Simulation summary

Formula, Space group, Method, Result
Ca2Mn3As2O2, I-4m2, hybrid DFT (HSE06), unit cell volume (Z = 2) 305.0 Å³; volume per atom 16.95 Å³
Nb2Fe2SnTe, "P-4m2, No. 115", r2SCAN+rVV10, unit cell volume (6 atoms) 103.3 Å³
Ca2HfZrO6, "Fm-3m, No. 225", DFT (PBEsol), unit cell volume 546.1 Å³; number of formula units Z 4
BaHgF2Cl2, "R-3m, No. 166", SevenNet-l3i5 (machine-learned potential), "unit cell volume (hexagonal axes, Z = 3) 488.6 Å³; volume per atom 27.14 Å³"